{"compound": "ScCoIrAl", "space_group": "F-43m, cubic", "method": "r2SCAN", "reflectance at 450 nm [%]": 39, "reflectance at 550 nm [%]": 46, "reflectance at 633 nm [%]": 46, "reflectance at 650 nm [%]": 47}
{"compound": "SrMg2Au4", "space_group": "I4/mmm, tetragonal", "method": "r2SCAN", "reflectance at 450 nm [%]": 63, "reflectance at 550 nm [%]": 66, "reflectance at 633 nm [%]": 63, "reflectance at 650 nm [%]": 63}
{"compound": "PtAgSn2", "space_group": "P-3m1", "method": "r2SCAN", "reflectance at 450 nm [%]": 66, "reflectance at 550 nm [%]": 70, "reflectance at 633 nm [%]": 69, "reflectance at 650 nm [%]": 69}
{"compound": "AgAuTe2", "space_group": "P4/mmm, tetragonal", "method": "r2SCAN", "reflectance at 450 nm [%]": 52, "reflectance at 550 nm [%]": 39, "reflectance at 633 nm [%]": 55, "reflectance at 650 nm [%]": 69}
{"compound": "Sr2Ag6InGa", "space_group": "C2/m, monoclinic", "method": "r2SCAN", "reflectance at 450 nm [%]": 67, "reflectance at 550 nm [%]": 70, "reflectance at 633 nm [%]": 69, "reflectance at 650 nm [%]": 70}
{"compound": "Hf2Ta2Al3", "space_group": "P6/mmm, hexagonal", "method": "r2SCAN", "reflectance at 450 nm [%]": 60, "reflectance at 550 nm [%]": 62, "reflectance at 633 nm [%]": 62, "reflectance at 650 nm [%]": 63}
{"compound": "Ho2PdGe6", "space_group": "Amm2, orthorhombic", "method": "r2SCAN", "reflectance at 450 nm [%]": 56, "reflectance at 550 nm [%]": 60, "reflectance at 633 nm [%]": 61, "reflectance at 650 nm [%]": 61}
{"compound": "RhTe", "space_group": "P21/c, monoclinic", "method": "r2SCAN", "reflectance at 450 nm [%]": 52, "reflectance at 550 nm [%]": 52, "reflectance at 633 nm [%]": 55, "reflectance at 650 nm [%]": 55}
{"compound": "YbAgSn", "space_group": "P-6m2", "method": "r2SCAN", "reflectance at 450 nm [%]": 58, "reflectance at 550 nm [%]": 58, "reflectance at 633 nm [%]": 55, "reflectance at 650 nm [%]": 56}
{"compound": "Sc5Ni4Ge6", "space_group": "Immm, orthorhombic", "method": "r2SCAN", "reflectance at 450 nm [%]": 48, "reflectance at 550 nm [%]": 50, "reflectance at 633 nm [%]": 51, "reflectance at 650 nm [%]": 50}
{"compound": "Sr2Ga2Si", "space_group": "C2/m, monoclinic", "method": "r2SCAN", "reflectance at 450 nm [%]": 44, "reflectance at 550 nm [%]": 47, "reflectance at 633 nm [%]": 45, "reflectance at 650 nm [%]": 45}
{"compound": "Ca2Rh4CuSb3", "space_group": "P-4m2, tetragonal", "method": "r2SCAN", "reflectance at 450 nm [%]": 50, "reflectance at 550 nm [%]": 51, "reflectance at 633 nm [%]": 53, "reflectance at 650 nm [%]": 55}